Simulation summary

## Sr<sub>3</sub>Fe<sub>2</sub>O<sub>4</sub>Cl<sub>2</sub> (I4/mmm, tetragonal)
DFT-r2SCAN results
ρ<sub>calc</sub>: 4.66 g cm⁻³
formation energy ΔE<sub>cp</sub> relative to the most competing phases: 76 meV atom⁻¹
cohesion energy: 5.02 eV per atom

## Re<sub>2</sub>CoNiSi<sub>2</sub> (Cmcm, orthorhombic)
DFT-r2SCAN results
ρ<sub>calc</sub>: 12.97 g cm⁻³
formation energy ΔE<sub>cp</sub> relative to the most competing phases: 63 meV atom⁻¹
cohesion energy: 5.92 eV per atom
N(E<sub>F</sub>): 0.39 per eV per atom

## Hg<sub>3</sub>AlO<sub>2</sub>F<sub>6</sub> (R-3m, rhombohedral)
r2SCAN+rVV10 results
ρ<sub>calc</sub>: 8.31 g cm⁻³
formation energy ΔE<sub>cp</sub> relative to the most competing phases: 62 meV atom⁻¹
cohesion energy: 3.41 eV per atom

## Nb<sub>2</sub>Al<sub>2</sub>Si<sub>2</sub>H (P1, triclinic)
DFT-r2SCAN results
ρ<sub>calc</sub>: 5.17 g cm⁻³
cohesion energy: 4.84 eV per atom
N(E<sub>F</sub>): 0.256 per eV per atom

## Lu2SbS3I3 (P21/m)
r2SCAN+D4 results
ρ<sub>calc</sub>: 5.21 g cm⁻³

## LiSn<sub>2</sub> (I4<sub>1</sub>/amd, tetragonal)
DFT-r2SCAN results
ρ<sub>calc</sub>: 5.75 g cm⁻³
formation energy ΔE<sub>cp</sub> relative to the most competing phases: 107 meV atom⁻¹
cohesion energy: 2.81 eV per atom
N(E<sub>F</sub>): 0.41 per eV per atom

## GaThTaO6 (Cm)
DFT-r2SCAN results
ρ<sub>calc</sub>: 7.97 g cm⁻³
formation energy ΔE<sub>cp</sub> relative to the most competing phases: 47 meV atom⁻¹
cohesion energy: 6.90 eV per atom

## CsLaZr<sub>2</sub>O<sub>6</sub> (Pmc2<sub>1</sub>, orthorhombic)
DFT-PBEsol results
ρ<sub>calc</sub>: 6.39 g cm⁻³